DFT results

* GdFeIr (Imma, No. 74): PBE crystal density 12.89 g/cm3, signed distance to the hull of all other phases (positive above) -18 meV per atom, E_coh per atom 5.83 eV/atom, density of states at the Fermi level 0.99 per eV per atom
* ThScIn₆ (Fm3̄m, No. 225): r2SCAN+rVV10 crystal density 8.17 g/cm3, signed distance to the hull of all other phases (positive above) 39 meV per atom, E_coh per atom 3.71 eV/atom, density of states at the Fermi level 0.42 per eV per atom
* NaGdCu₂F₈ (I422, No. 97): r2SCAN crystal density 5.07 g/cm3, signed distance to the hull of all other phases (positive above) -6 meV per atom, E_coh per atom 4.56 eV/atom
* Li3TaO4 (P2/c): r2SCAN crystal density 5.92 g/cm3, signed distance to the hull of all other phases (positive above) -23 meV per atom, E_coh per atom 5.71 eV/atom
* HgAuSI (Pbcm, No. 57): r2SCAN+rVV10 crystal density 7.56 g/cm3, signed distance to the hull of all other phases (positive above) 44 meV per atom, E_coh per atom 2.44 eV/atom
* CsAgMoS₄ (I4̄, No. 82): r2SCAN+rVV10 crystal density 4.03 g/cm3, signed distance to the hull of all other phases (positive above) 44 meV per atom, E_coh per atom 3.97 eV/atom
* fcc YH₂: r2SCAN crystal density 4.29 g/cm3, signed distance to the hull of all other phases (positive above) -27 meV per atom, density of states at the Fermi level 0.22 per eV per atom; vs experiment: density = 4.237 g/cm³
* InVNAs (P3m1, No. 156): r2SCAN (remark: doubtful) crystal density 6.102 g/cm3, mean distance to the closest neighbouring atom 2.178 Å, lattice constant a 3.039 Å, length of lattice vector c 8.668 Å, mean bond length between the V site and its 3 nearest neighbours 1.882 Å
* BaFe2As2 (I4/mmm): r2SCAN+rVV10 crystal density 6.27 g/cm3, signed distance to the hull of all other phases (positive above) -88 meV per atom, E_coh per atom 4.33 eV/atom, density of states at the Fermi level 0.10 per eV per atom
* Ba2ZnMoO6 (Fm-3m): r2SCAN+U crystal density 6.62 g/cm3, signed distance to the hull of all other phases (positive above) -24 meV per atom
* β1-NiZn (P4/mmm, No. 123): PBEsol crystal density 8.982 g/cm3, mean distance to the closest neighbouring atom 2.481 Å, lattice constant a 2.668 Å, length of lattice vector c 3.222 Å, mean bond length between the Zn site and its 12 nearest neighbours 2.543 Å; vs experiment: a = 2.747, c = 3.19 Å (β1, CuAu (L1_0) type, at 50 at.% Ni, X-ray diffraction)
* B1 LuTe: r2SCAN crystal density 9.21 g/cm3, E_coh per atom 4.53 eV/atom, density of states at the Fermi level 0.54 per eV per atom
* CaCdC (F-43m): r2SCAN crystal density 4.73 g/cm3, E_coh per atom 2.45 eV/atom, density of states at the Fermi level 0.006 per eV per atom
* NiThN₂ (P4/mmm, No. 123): r2SCAN crystal density 10.46 g/cm3, signed distance to the hull of all other phases (positive above) 17 meV per atom, E_coh per atom 6.11 eV/atom, density of states at the Fermi level 0.31 per eV per atom
* LiSi₂P₃ (Cc, No. 9): r2SCAN crystal density 2.29 g/cm3, signed distance to the hull of all other phases (positive above) 4 meV per atom, E_coh per atom 3.88 eV/atom
* RbSbP₂S₆ (P2₁, No. 4): r2SCAN+rVV10 crystal density 3.02 g/cm3, signed distance to the hull of all other phases (positive above) -34 meV per atom, E_coh per atom 3.51 eV/atom
* Sc2Co3RuSi4 (P-4m2): r2SCAN crystal density 5.68 g/cm3, signed distance to the hull of all other phases (positive above) 27 meV per atom, E_coh per atom 5.45 eV/atom, density of states at the Fermi level 0.42 per eV per atom
* PrNi₂Si₂ (I4/mmm, No. 139): PBE crystal density 6.50 g/cm3, density of states at the Fermi level 0.67 per eV per atom
* Tl₂Nb₃Se₆ (R32, No. 155): r2SCAN crystal density 7.12 g/cm3, E_coh per atom 4.45 eV/atom, density of states at the Fermi level 0.33 per eV per atom
* CsK₂As₇ (P2₁, No. 4): r2SCAN crystal density 3.45 g/cm3, E_coh per atom 2.69 eV/atom
* LiF·3H₂O (P6₃22, No. 182): r2SCAN+rVV10 crystal density 1.49 g/cm3, signed distance to the hull of all other phases (positive above) 33 meV per atom, E_coh per atom 3.70 eV/atom
* Na₆HgCd (Fm3̄m, No. 225): r2SCAN crystal density 3.23 g/cm3, signed distance to the hull of all other phases (positive above) 33 meV per atom, E_coh per atom 1.07 eV/atom, density of states at the Fermi level 0.35 per eV per atom
* Cu₂As (P4/nmm, No. 129): PBE crystal density 7.75 g/cm3, signed distance to the hull of all other phases (positive above) 22 meV per atom, E_coh per atom 3.32 eV/atom, density of states at the Fermi level 0.35 per eV per atom
* Ca₂PtTl (Fm3̄m, No. 225): r2SCAN crystal density 8.26 g/cm3, signed distance to the hull of all other phases (positive above) 118 meV per atom, E_coh per atom 3.62 eV/atom, density of states at the Fermi level 0.52 per eV per atom
* La₂GeCl₂ (P3̄m1, No. 164): r2SCAN+rVV10 crystal density 4.86 g/cm3, E_coh per atom 5.04 eV/atom
* Zr₃TaOs₃Si₂ (P6̄2m, No. 189): r2SCAN crystal density 11.75 g/cm3, signed distance to the hull of all other phases (positive above) 65 meV per atom, E_coh per atom 7.24 eV/atom, density of states at the Fermi level 0.62 per eV per atom
* SrFe₂O₄ (Cm, No. 8): r2SCAN crystal density 4.34 g/cm3, signed distance to the hull of all other phases (positive above) 18 meV per atom, E_coh per atom 5.36 eV/atom
* CaLaSi (P6₃/mmc, No. 194): r2SCAN crystal density 4.21 g/cm3, E_coh per atom 4.02 eV/atom, density of states at the Fermi level 0.618 per eV per atom
* LiMgNi₄Ge₂ (P4/mmm, No. 123): r2SCAN crystal density 7.24 g/cm3, E_coh per atom 3.98 eV/atom, density of states at the Fermi level 0.57 per eV per atom
* BaMg₃S₄ (Pm, No. 6): r2SCAN crystal density 2.62 g/cm3, E_coh per atom 4.05 eV/atom
* CaMg3CdB (P-3m1): r2SCAN crystal density 3.14 g/cm3, signed distance to the hull of all other phases (positive above) 150 meV per atom, E_coh per atom 2.48 eV/atom, density of states at the Fermi level 0.38 per eV per atom
* NiMnTc₂O₆ (R3, No. 146): r2SCAN crystal density 6.26 g/cm3, signed distance to the hull of all other phases (positive above) 23 meV per atom, E_coh per atom 5.36 eV/atom